MS-PBEl predicts that vacancy-ordered double perovskite cesium hexachlorotellurate has a cell volume V of 1363 Å³ and a number of formula units Z of 4. DFT-r2SCAN gives Sr₂ZnGe₂ [C2/m] a unit cell volume (Z = 4) of 503.8 Å³ and a volume per atom of 25.19 Å³. DFT-PBEsol predicts that CuSnAsTe [R3m] has a cell volume V (hexagonal axes, Z = 3) of 320.0 Å³. MACE-MPA-0 (machine-learned potential) predicts that Sr₂TlTaO₆ [C2/m] has a unit-cell volume (Z = 2) of 291.4 Å³ and a volume per atom of 14.57 Å³. DFT-PBEsol predicts that CdZn₂Se₃ [P3m1] has a unit cell volume (12 atoms) of 291.6 Å³. r²SCAN+rVV10 gives H₂Mn₂O₃ [P-3m1] (remark: not the ground state) a cell volume of 66.19 Å³ and a number of formula units Z of 1. DFT-PBEsol predicts that ScTaPd6 [P4/mmm] has a cell volume of 120.9 Å³ and a number of atoms in the cell of 8. DFT-r2SCAN predicts that LiCdF4 [P-1] has a volume of the unit cell (12 atoms) of 142.3 Å³. SevenNet-l3i5 (machine-learned potential) predicts that CdMg4SeTe4 [Imm2] has a unit-cell volume of 668.6 Å³ and a number of formula units Z of 2. DFT-r2SCAN gives CdBeS₂ [Pna2₁] a cell volume (Z = 4) of 305.8 Å³ and a volume per atom of 19.11 Å³. DFT-r2SCAN predicts that KGd5S6 [C2/m] has a unit cell volume of 546.7 Å³ and a number of formula units Z of 2. DFT-PBEsol gives Sr₂ScZrO₆ [P2₁/c] a unit cell volume (Z = 2) of 271.0 Å³. DFT-r2SCAN predicts that ThOs₃Si₂ [P6/mmm] has a conventional cell volume of 99.78 Å³, a number of formula units Z of 1 and a volume per atom of 16.63 Å³. DFT-HSE06 gives TiTaNiSi₅ [P4/mmm] a unit-cell volume (Z = 1) of 108.4 Å³. SOGGA gives In₄NSbPAs [Cm] a cell volume V (Z = 2) of 395.5 Å³. r²SCAN+rVV10 predicts that LaCoPtSi₂ [P4/nmm] has a unit cell volume of 170.9 Å³, a number of formula units Z of 2 and a volume per atom of 17.09 Å³. DFT-r2SCAN gives Zn₅TeSe₄ [I-4m2] a cell volume V of 476.8 Å³ and a number of formula units Z of 2. PBEsol+D3 gives La₂SSeH₂ [P-3m1] a unit-cell volume of 106.7 Å³ and a number of atoms in the cell of 6. r²SCAN+rVV10 gives K2Pd2USe4 [C2/m] a volume of the conventional unit cell (18 atoms) of 445.1 Å³. optB88-vdW gives Zn₇S₄Se₃ [R3m] a volume of the unit cell (hexagonal axes, Z = 3) of 921.6 Å³. DFT-PBE predicts that AgPt₂SbO₄ [Immm] has a volume of the unit cell (16 atoms) of 223.8 Å³. DFT-PBE predicts that La₅Fe₃Al₂ [I2₁3] has a unit cell volume of 931.2 Å³ and a number of atoms in the cell of 40. DFT-r2SCAN gives Rh5AuC4 [P3] a unit cell volume (Z = 8) of 1014 Å³. EAM (force field) predicts that fluorite-type platinum dialuminide has a unit cell volume of 202.7 Å³ and a number of formula units Z of 4.